## CsCu2F7 (C2/c, monoclinic)
r²SCAN shifted to the HSE06 gap results
direct-transition absorption onset at α = 1 × 10⁴ cm⁻¹: 3.41 eV
theoretical absorption onset energy minus bandgap: 0.07 eV
direct-transition absorption onset at α = 10 × 10⁴ cm⁻¹: 3.48 eV
α_dir(589 nm): 0.00 per μm
photovoltaic efficiency limit of a 0.5 μm film from direct optical transitions: 1.7 %

## TiV12Mo6 (P-1, triclinic)
r2SCAN results
Ti-site V_zz: 0.77 ×10²¹ V/m²
η of the EFG at Ti: 0.44
magnitude of C_Q(Ti): 4.62 MHz
highest Ti NQR frequency: 0.971 MHz

## Ca4Pd3Sb8 (P-4m2, tetragonal), Au substituting for Pd (Au(Pd)) (site 2 of 3), 1 in 6
LDA results
density of states within about 0.4 eV of the Fermi energy: 0.609 states/eV per atom

## ordered Sn0.375Ge0.375Si0.25 (Pm, monoclinic), Al substituting for Sn (Al(Sn)) (next to 3 Ge and 1 Sn), 1 in 12
HSE06 results
density of states within about 0.4 eV of the Fermi energy: 0.128 states/eV per atom